{"compound": "silver subfluoride (10-10)/Zr3GeO8(101) stack", "method": "r²SCAN+rVV10", "remark": "this method failed a lab check: work of separation", "ideal work of separation [J/m²]": 1.69}
{"compound": "R-3m KNdTe2(10-14) on Fd-3m Si(110)", "method": "r²SCAN+rVV10", "ideal work of separation [J/m²]": 0.742, "minimum atom–atom distance between film and substrate [Å]": 2.58, "interfacial dipole [eV]": -0.922}
{"compound": "ruthenium diantimonide (010)/Ba2PdF6(100) stack", "method": "r²SCAN+rVV10", "ideal work of separation [J/m²]": 0.36, "minimum atom–atom distance between film and substrate [Å]": 2.12, "interfacial dipole [eV]": -0.24}
{"compound": "YCo5(0001)/BaMg2Bi2(0001) stack", "method": "r²SCAN+rVV10", "remark": "this method failed a lab check: work of separation", "ideal work of separation [J/m²]": 2.53}
{"compound": "Pnma NaMgF3(010) on Aem2 Bi2TeO5(100)", "method": "r²SCAN+rVV10", "ideal work of separation [J/m²]": 0.80, "minimum atom–atom distance between film and substrate [Å]": 2.12, "interfacial dipole [eV]": 0.43}
{"compound": "Fm-3m Ag(100) on Fm-3m LaP(100)", "method": "r²SCAN+rVV10", "remark": "this method failed a lab check: work of separation", "ideal work of separation [J/m²]": 1.31}
{"compound": "hexagonal carbon(0001)/cesium germanium iodide (11-20) stack", "method": "r²SCAN+rVV10", "remark": "this method failed a lab check: work of separation", "ideal work of separation [J/m²]": 0.136}
{"compound": "copper(111)/rock salt-type zirconium carbide (001)", "method": "r²SCAN+rVV10", "ideal work of separation [J/m²]": 2.39, "adhesion energy W_ad (capped at twice the metal's surface energy) [J/m²]": 2.39, "contact angle [deg]": 73.2, "interface distance d_int [Å]": 2.10}
{"compound": "RbTmO2(0001)/barium nickelate (10-10) stack", "method": "r²SCAN+rVV10", "ideal work of separation [J/m²]": 0.56, "minimum atom–atom distance between film and substrate [Å]": 2.58, "interfacial dipole [eV]": -1.25}
{"compound": "P63/m Ti3Se4(10-10) on P63/mmc Hf(0001)", "method": "r²SCAN+rVV10", "ideal work of separation [J/m²]": 2.27, "minimum atom–atom distance between film and substrate [Å]": 2.57, "contact potential [eV]": -0.00248}
{"compound": "Fd-3m HfMo2(100) on I4/mmm Ca4Sb2O(001)", "method": "r²SCAN+rVV10", "remark": "this method failed a lab check: work of separation", "ideal work of separation [J/m²]": 1.61}
{"compound": "scandium oxysulfide (0001)/rubidium chloride (100) stack", "method": "r²SCAN+rVV10", "ideal work of separation [J/m²]": 0.273, "minimum atom–atom distance between film and substrate [Å]": 2.80, "interfacial dipole [eV]": 0.677}